Computed values

LaRbS₂ (R-3m), 600 K
functional: r²SCAN+rVV10
frequency below which heat is carried in 100 nm grains (50%): 56 cm-1
frequency below which heat is carried in 100 nm grains (90%): 115 cm-1

PdCuAl$_{3}$ (#36)
functional: r2SCAN
field gradient Vzz (Pd): 0.67 ×10²¹ V/m²
field gradient's asymmetry (Pd): 0.87
quadrupole coupling size (Pd): 10.7 MHz
highest NQR line (Pd): 2.88 MHz
field gradient Vzz (Cu): 0.73 ×10²¹ V/m²
field gradient's asymmetry (Cu): 0.21

WP$_{2}$(010)/NbP(101) interface
functional: r²SCAN+rVV10
work of separation: 2.02 J/m²
shortest distance across: 2.10 Å
contact potential: 0.574 eV

Li$_{2}$WO$_{4}$-IV(100) surface, 9.8 Å slab
functional: LDA
remark: doubtful: it includes the strain energy of another functional's geometry
surface energy: 0.42 J/m²